DFT results

Ba2CuO3 in Immm, Ba 3d core level, reference: barium, in space group 229 by r2SCAN → binding energy relative to the valence band maximum 778.68 eV, core-level ΔE_b -1.82 eV, ΔBE (initial-state contribution) -3.27 eV, final-state relaxation component of ΔBE 1.44 eV
luzonite-type InGa₃P₄ in P-43m, no. 215, Ga 2p core level, reference: gallium, in space group 64 by r2SCAN → binding energy relative to the valence band maximum 1116.52 eV, core-level ΔE_b 0.12 eV, ΔBE (initial-state contribution) -0.54 eV, final-state relaxation component of ΔBE 0.67 eV
Ca1 Cl8 Co2 Tl1 in P-1, no. 2, Cl 2p3/2 core level by r²SCAN+U → binding energy relative to the valence band maximum 198.15 eV
wolframite-type NiMoO₄, O 1s core level by HSE06 → binding energy relative to the valence band maximum 526.86 eV
Al1 Ga3 O6 in R-3, no. 148, Al 2p3/2 core level by HSE06 → binding energy relative to the valence band maximum 70.87 eV
Ba3 P4 in Fdd2, no. 43, P 2p3/2 core level by HSE06 → binding energy relative to the valence band maximum 128.07 eV
TiSnO4 in I41md, O 1s core level by HSE06 → binding energy relative to the valence band maximum 526.77 eV
Ga1 N5 Sr6 in P6₃/mcm, no. 193, Sr 3d5/2 core level by HSE06 → binding energy relative to the valence band maximum 130.59 eV
rock-salt PbSe in Fm-3m, Se 3d core level, reference: 2H-NbSe2, in space group 194 by r2SCAN → binding energy relative to the valence band maximum 53.25 eV, core-level ΔE_b 0.15 eV, ΔBE (initial-state contribution) 0.01 eV, final-state relaxation component of ΔBE 0.15 eV
LiBF4·H2O in Pnna, F 1s core level by HSE06 → binding energy relative to the valence band maximum 681.42 eV
N8 O6 P6 Sr3 in P-3, no. 147, P 2p core level, reference: CoP, in space group 62 by r2SCAN → binding energy relative to the valence band maximum 131.53 eV, core-level ΔE_b 2.03 eV, ΔBE (initial-state contribution) -0.19 eV, final-state relaxation component of ΔBE 2.23 eV
O4 Ru1 in C2/c, no. 15, Ru 3d core level, reference: ruthenium, in space group 194 by r2SCAN → binding energy relative to the valence band maximum 284.20 eV, core-level ΔE_b 4.20 eV, ΔBE (initial-state contribution) 1.92 eV, final-state relaxation component of ΔBE 2.28 eV
Ca1 O3 Sn2 in Pnma, no. 62, O 1s core level by HSE06 → binding energy relative to the valence band maximum 527.91 eV
Ga2 Ge1 O5 in Pnnm, no. 58, O 1s core level, reference: IrO2, in space group 136 by r2SCAN → binding energy relative to the valence band maximum 528.88 eV, core-level ΔE_b -1.12 eV, ΔBE (initial-state contribution) -3.21 eV, final-state relaxation component of ΔBE 2.09 eV
Bi2 O2 S1 in Pnnm, no. 58, O 1s core level, reference: IrO2, in space group 136 by r2SCAN → binding energy relative to the valence band maximum 528.66 eV, core-level ΔE_b -1.34 eV, ΔBE (initial-state contribution) -1.82 eV, final-state relaxation component of ΔBE 0.48 eV
orthorhombic LaInO3 in Pnma, O 1s core level by HSE06 → binding energy relative to the valence band maximum 526.27 eV
Ge2 Mg1 O7 Sr2 in P-42₁m, no. 113, Mg 2p3/2 core level by HSE06 → binding energy relative to the valence band maximum 46.13 eV
ilmenite-type MgTiO₃, O 1s core level, reference: IrO2, in space group 136 by r2SCAN → binding energy relative to the valence band maximum 527.53 eV, core-level ΔE_b -2.47 eV, ΔBE (initial-state contribution) -4.03 eV, final-state relaxation component of ΔBE 1.56 eV
BaAgAs in P63/mmc, As 3d core level, reference: arsenic, in space group 166 by r2SCAN → binding energy relative to the valence band maximum 40.31 eV, core-level ΔE_b -1.39 eV, ΔBE (initial-state contribution) -1.54 eV, final-state relaxation component of ΔBE 0.15 eV
Zn2SiO5 in Imm2, Zn 2p core level, reference: zinc, in space group 194 by r2SCAN → binding energy relative to the valence band maximum 1020.76 eV, core-level ΔE_b -1.04 eV, ΔBE (initial-state contribution) -3.62 eV, final-state relaxation component of ΔBE 2.57 eV
As3 Ga4 P1 in P-43m, no. 215, As 3d core level, reference: arsenic, in space group 166 by r2SCAN → binding energy relative to the valence band maximum 40.41 eV, core-level ΔE_b -1.29 eV, ΔBE (initial-state contribution) -1.60 eV, final-state relaxation component of ΔBE 0.31 eV
In1 Mg1 Mo1 O4 in Imma, no. 74, O 1s core level by r²SCAN+U → binding energy relative to the valence band maximum 529.28 eV
wolframite InTaO₄, In 3d5/2 core level by HSE06 → binding energy relative to the valence band maximum 439.10 eV
Y3RuO7 in C2221, O 1s core level, reference: IrO2, in space group 136 by r2SCAN → binding energy relative to the valence band maximum 528.01 eV, core-level ΔE_b -1.99 eV, ΔBE (initial-state contribution) -3.04 eV, final-state relaxation component of ΔBE 1.05 eV